ScGa (space group Cmcm) / r²SCAN (remark: the magnetic order is undecided) / largest local moment 0.10 μ_B / saturation magnetization 0.06 T / magnitude of the spin polarisation P at the Fermi energy 24 % / min(E_non-FM) − EFM 2 meV per magnetic atom
La₁₆ZnNi₇Ir₈O₄₈ (space group P1̄) / r2SCAN+U (remark: the magnetic order is undecided) / largest local moment 1.67 μ_B / saturation magnetization 0.07 T / min(E_non-FM) − EFM -8 meV per magnetic atom
K₄NaBi₁₁Fe₁₂O₃₈ (space group I4̄m2) / r2SCAN+rVV10 / largest local moment 3.74 μ_B / saturation magnetization 0.00 T / min(E_non-FM) − EFM -221 meV per magnetic atom
MnCoIr2 (space group Pmma) / r²SCAN / largest local moment 3.40 μ_B / saturation magnetization 0.00 T / magnitude of the spin polarisation P at the Fermi energy 0.00 % / min(E_non-FM) − EFM -182 meV per magnetic atom
CaMn₂Au₄ (space group I4/mmm) / r²SCAN / largest local moment 4.15 μ_B / saturation magnetization 0.00 T / magnitude of the spin polarisation P at the Fermi energy 0.00 % / min(E_non-FM) − EFM -152 meV per magnetic atom
SrRu₂O₄ (space group Pnma) / r²SCAN / largest local moment 0.53 μ_B / saturation magnetization 0.00 T / min(E_non-FM) − EFM -3 meV per magnetic atom
CaBiFeO₄ (space group Pmc2₁) / r2SCAN+U / largest local moment 3.89 μ_B / saturation magnetization 0.00 T / min(E_non-FM) − EFM -189 meV per magnetic atom
ScHfSn (space group P63/mmc) / r²SCAN / largest local moment 0.26 μ_B / saturation magnetization 0.11 T / magnitude of the spin polarisation P at the Fermi energy 17 % / min(E_non-FM) − EFM 5 meV per magnetic atom
Mg12Zn3MoTe16 (space group I-42m) / r2SCAN+rVV10 (remark: the magnetic order is undecided) / largest local moment 2.81 μ_B / saturation magnetization 0.05 T / min(E_non-FM) − EFM 0.0 meV per magnetic atom
NiAlO₂(OH)₂ (space group Pmc2₁) / r2SCAN+U (remark: the magnetic order is undecided) / largest local moment 1.00 μ_B / saturation magnetization 0.00 T / min(E_non-FM) − EFM -1 meV per magnetic atom
Mn₂Au₃ (space group I4/mmm) / r2SCAN+rVV10 / largest local moment 4.17 μ_B / saturation magnetization 0.00 T / magnitude of the spin polarisation P at the Fermi energy 0.00 % / min(E_non-FM) − EFM -93 meV per magnetic atom
NiCrO4 (space group P2/c) / HSE06 / largest local moment 1.65 μ_B / saturation magnetization 0.00 T / min(E_non-FM) − EFM -15 meV per magnetic atom
NaFe₄B₄ (space group P4₂/n) / r²SCAN / largest local moment 1.86 μ_B / saturation magnetization 0.00 T / magnitude of the spin polarisation P at the Fermi energy 0.00 % / min(E_non-FM) − EFM -17 meV per magnetic atom
UHf₃C₄ (space group R3̄m) / r²SCAN / largest local moment 1.02 μ_B / saturation magnetization 0.00 T / magnitude of the spin polarisation P at the Fermi energy 0.00 % / min(E_non-FM) − EFM -7 meV per magnetic atom
LuFe₄P₂ (space group P4₂/mnm) / PBEsol (remark: the magnetic order is undecided) / largest local moment 0.58 μ_B / saturation magnetization 0.31 T / magnitude of the spin polarisation P at the Fermi energy 26 % / min(E_non-FM) − EFM 1 meV per magnetic atom
Ni₄Ru₂Rh (space group I4/mmm) / r²SCAN (remark: the magnetic order is undecided) / largest local moment 0.59 μ_B / saturation magnetization 0.15 T / magnitude of the spin polarisation P at the Fermi energy 7 %